First-principles data

When ScZr3 (Pm-3m) is calculated with PBE, the unit cell volume (4 atoms) is 93.00 Å³. We ran r²SCAN+rVV10 on GaGeSiP (Cc) and found that its unit cell volume (16 atoms) is 327.5 Å³ and its volume per atom is 20.47 Å³. When PtNi7Ge4 (P-3m1) is calculated with SevenNet-0 (machine-learned potential), the unit cell volume is 148.5 Å³ and the number of formula units Z is 1. When Ba2PdH (P4/mmm) is calculated with r2SCAN, the unit cell volume (Z = 2) is 250.6 Å³ and the volume per atom is 31.33 Å³. When Al3BP4 (Cm) is calculated with PBE, the unit cell volume (Z = 2) is 295.0 Å³. When La5NiFe4O15 (C2/m) is calculated with r²SCAN+U, the unit cell volume is 1202 Å³ and the number of formula units Z is 4. We ran r2SCAN on TbAl4 (Imma) and found that its unit cell volume (Z = 4) is 374.1 Å³. When FePtNi (P3m1) is calculated with PBEsol, the unit cell volume is 37.69 Å³ and the number of atoms in the cell is 3. When Sc4BiSe3 (Pmmm) is calculated with PBEsol, the unit cell volume is 170.4 Å³ and the number of atoms in the cell is 8. We ran HSE06 on full-Heusler VRu2Si (remark: not the ground state) and found that its unit cell volume (Z = 4) is 202.8 Å³. We ran PBEsol on BaSrHfSnO6 (Pmmm) and found that its unit cell volume is 138.8 Å³ and its number of atoms in the cell is 10. When BaHo2NiO5 (Immm) is calculated with r2SCAN, the unit cell volume (18 atoms) is 241.4 Å³ and the volume per atom is 13.41 Å³. We ran r2SCAN on Ce2Rh3Ge5 (Ibam) and found that its unit cell volume is 736.4 Å³ and its number of formula units Z is 4. When Na4BrCl3 (Pm-3m) is calculated with LDA, the unit cell volume (8 atoms) is 171.0 Å³ and the volume per atom is 21.38 Å³. We ran AM05 on Ba3Mg2 (P-3m1) and found that its unit cell volume (Z = 1) is 236.0 Å³. When TiRuSi2 (Pmn21) is calculated with r2SCAN, the unit cell volume (8 atoms) is 110.4 Å³. We ran rSCAN on fluorite-type CoSi2 (Fm-3m) and found that its unit cell volume is 149.9 Å³ and its number of atoms in the cell is 12. We ran r2SCAN on Mg3HfZr2Ni3 (Amm2) and found that its unit cell volume (Z = 2) is 307.6 Å³ and its volume per atom is 17.09 Å³. When LaIrAl2 (Cmcm) is calculated with r2SCAN, the unit cell volume (16 atoms) is 334.5 Å³. We ran PET-OMat-S (machine-learned potential) on Cr4Mo (R-3m) and found that its unit cell volume (hexagonal axes) is 187.4 Å³, its number of formula units Z is 3 and its volume per atom is 12.49 Å³. When Pb3SiGe2Sn2 (Fmm2) is calculated with PBEsol, the unit cell volume is 1009 Å³ and the number of atoms in the cell is 32. When Bi4S3Te3 (Cm) is calculated with PET-OMat-S+D3(BJ) (machine-learned potential), the unit cell volume (20 atoms) is 587.3 Å³ and the volume per atom is 29.36 Å³. When TiGe (Cmmm) is calculated with HSE06, the unit cell volume (Z = 2) is 63.51 Å³ and the volume per atom is 15.88 Å³. We ran PBEsol on Sr2AuAs (Fm-3m) and found that its unit cell volume (Z = 4) is 424.9 Å³. When LaScIn4 (P6/mmm) is calculated with SOGGA11, the unit cell volume (Z = 1) is 161.2 Å³ and the volume per atom is 26.87 Å³. When NiMn4O8 (C2/m) is calculated with r²SCAN+U, the unit cell volume (Z = 2) is 291.5 Å³. We ran r2SCAN on LiCuTi4S8 (F-43m) and found that its unit cell volume is 1013 Å³, its number of atoms in the cell is 56 and its volume per atom is 18.08 Å³. When LiCaScF6 (P-6) is calculated with HSE06, the unit cell volume (Z = 1) is 97.29 Å³. We ran PET-MAD-S 1.6 (machine-learned potential) on TaMo (P4mm) and found that its unit cell volume (Z = 3) is 101.0 Å³ and its volume per atom is 16.84 Å³. We ran r2SCAN on NiAs-type RhBi (P6_3/mmc) and found that its unit cell volume is 84.19 Å³ and its number of atoms in the cell is 4. When RhNb3S6 (P6_322) is calculated with r2SCAN, the unit cell volume is 349.4 Å³ and the number of atoms in the cell is 20. We ran SevenNet-0 (machine-learned potential) on B2 YIr (Pm-3m) and found that its unit cell volume (Z = 1) is 40.63 Å³.